{"formula": "Co7Ir3", "sg": "C2/m", "xc": "r²SCAN", "mean atomic volume [Å³ per atom]": 12}
{"formula": "Mg4GeSi", "sg": "R-3m", "xc": "HSE", "mean atomic volume [Å³ per atom]": 21}
{"formula": "intermetallic Y₄Ni₃Ga₁₆", "sg": "#123", "xc": "r²SCAN", "mean atomic volume [Å³ per atom]": 17}
{"formula": "RbTlLaInO₄", "sg": "#10", "xc": "HSE", "mean atomic volume [Å³ per atom]": 18}
{"formula": "Sr2TiAlO6", "sg": "Fm-3m", "xc": "HSE12+SOC", "mean atomic volume [Å³ per atom]": 11}
{"formula": "AgCoF₄ (silver cobalt fluoride)", "sg": "#2", "xc": "r²SCAN+U", "mean atomic volume [Å³ per atom]": 14}
{"formula": "Ni₂PdS₄ (nickel palladium sulfide)", "sg": "#65", "case": "12 GPa", "xc": "r²SCAN", "mean atomic volume [Å³ per atom]": 14}
{"formula": "MgCu2Sn", "sg": "Fm-3m", "xc": "r²SCAN", "mean atomic volume [Å³ per atom]": 16}